Computed values

r2SCAN run on CuZrF6 in P-1 finished: net magnetization = 0.00 Bohr magnetons per atom
SCAN run on Cd4Te3S in Amm2 finished: calculated electronic band gap = 0.71 eV
r2SCAN+SOC run on 6H-zinc monoselenide, hole transport finished: peak thermoelectric power factor per relaxation time at 300 K = 5.6 ×10¹⁰ W/(m K² s), peak thermoelectric power factor per relaxation time at 900 K = 28 ×10¹⁰ W/(m K² s)
r2SCAN+rVV10 with HSE06 band edges run on CuBSe2 (101)/GeS (001) stack finished: hole barrier from CuBSe2 into GeS = -0.0565 eV, electron barrier from GeS into CuBSe2 = 0.600 eV
r2SCAN+rVV10 run on Ra (100)/Sr3As4 (110) finished: d_min (film–substrate) = 3.17 angstrom, potential step due to the interface dipole = -0.84 eV
r2SCAN run on Sc3Zr2N4 in C2/m finished: reflectance dip wavelength = 400 nm, dip reflectivity R_dip = 23 %
PBEsol run on calcium copper platinum nitride (Ca2CuPtN) in P4/mmm finished: mass density = 6.810 g/cm³, average nearest-neighbor distance = 2.308 angstrom, length of lattice vector a = 4.859 angstrom, c lattice constant = 3.643 angstrom, mean Cu-site bond distance (CN = 2) = 1.822 angstrom
MACE-MPA-0 (machine-learned potential) run on CuAlTe2 in R-3m finished: minimum optical phonon frequency ω_min at the Γ point (imaginary modes negative) = 39.88 cm-1
r2SCAN run on bismuth gallium oxide (BiGaO3) in Pcca, at 300 K finished: median free path of the heat carriers = 14 nm, v_median of heat-carrying phonons = 2.0 km/s, thermal-conductivity-weighted median phonon lifetime = 7.4 ps
r2SCAN run on hafnium niobium silicide (Hf5NbSi4) in P4/m finished: 5d-projected electron count per Hf site in the occupied bands = 3.2, occupied Hf 5d band center relative to the Fermi level = -2.15 eV, 4d-projected electron count per Nb site in the occupied bands = 4.3, occupied Nb 4d band center relative to the Fermi level = -1.68 eV, 3p-projected electron count per Si site in the occupied bands = 2.9, occupied Si 3p band center relative to the Fermi level = -3.36 eV
r2SCAN and r2SCAN+rVV10 run on CaAu2GeSe2S2 in C2 finished: highest longitudinal-optic (LO) polar mode frequency = 374 cm-1
DD-RSH-CAM run on Ga3AlO6 in P-1, interstitial Ga (remark: further charges may be stable) finished: trap level Et − Ev (3+/2+) = 4.87 eV, trap depth Ec − Et (3+/2+) = 1.42 eV, trap level Et − Ev (2+/+) = 5.01 eV, trap depth Ec − Et (2+/+) = 1.27 eV, trap level Et − Ev (+/0) = 6.25 eV, donor ionization energy (+/0) = 0.04 eV
HSE06 run on thallium samarium dysprosium sulfide (Tl3Sm2DyS6) in C2/m (remark: 4f levels left out) finished: calculated lowest direct bandgap = 2.65 eV, calculated Eg^SOC = 2.21 eV, calculated spin-orbit-corrected direct band-gap energy = 2.46 eV
r2SCAN with hybrid band edges run on amorphous Sc0.8Al0.2O1.5 on 4H-SiC (remark: a learned potential made the glass) finished: hole injection barrier = 2.12 eV
r2SCAN run on α-Al4SiC4, (21-30) slab, Al3C2-terminated, with Al2Si2C4 beneath, from the bulk band edges finished: CBM depth below vacuum = 3.18 eV
DD-RSH-CAM run on LiZn(CO3)(OH) in Pmn21, point defect Al_Zn (remark: further charges may be stable) finished: trap level Et − Ev (+/−) = 7.43 eV, trap depth Ec − Et (+/−) = 1.59 eV
r2SCAN run on Ba2Fe2OSe2F2 in I4/mmm, at 300 K finished: lattice thermal conductivity = 3.2 W/(m·K), lattice thermal conductivity κl in the absence of isotopic disorder = 3.2 W/(m·K), phonon thermal conductivity κph in grains of size 100 nm = 2.5 W/(m·K), lattice thermal diffusivity αL = 1.6 mm²/s, volumetric heat capacity at constant volume = 2.03 MJ/(m³ K), heat-capacity-weighted anharmonic linewidth (% of frequency) = 3.4
vdW-DF2 run on KTlBiH in P3m1 (remark: without LO-TO splitting) finished: ω_max(Γ) = 1006 cm-1
r2SCAN+rVV10 run on P21/m Zn3Mo2O9(001) on Pm-3m K3OI(100) finished: work of separation W_sep = 2.00 J m⁻², d_min (film–substrate) = 1.84 angstrom, potential step due to the interface dipole = 2.75 eV
r2SCAN run on beryllium platinum fluoride (BePtF6) in R-3 finished: cell volume per atom = 10.2 Å3/atom
r2SCAN run on barium copper sulfide (BaCu4S4) in I4/m finished: elastic modulus c11 = 114 GPa, elastic modulus c12 = 60.5 GPa, elastic modulus c13 = 53.0 GPa, elastic modulus c33 = 138 GPa, elastic modulus c44 = 28.9 GPa, elastic modulus c66 = 21.1 GPa
r2SCAN run on trimagnesium diarsenide (Mg3As2) in R-3c finished: density of states effective mass for electrons = 1.2 m₀, conduction band effective density of states Nc at 300 K = 3.5e+19 cm⁻³, energy offset of the second conduction band from the first = 0.00 eV, mh* = 0.45 m₀, density-of-states mass md* for holes = 0.81 m₀, VB effective density of states at 300 K = 1.8e+19 cm⁻³
r2SCAN run on tungsten iron boride (W2FeB2) in P4/mbm finished: first-neighbor distance r(B–B) = 1.83 angstrom, NN W–B separation = 2.33 angstrom, NN Fe–B separation = 2.34 angstrom
PET-OMAD-S (machine-learned potential) run on WMoRh2 in I4/mmm, neutral Mo-on-W antisite, 32-atom cell, from the pure elements finished: E_form = -0.05 eV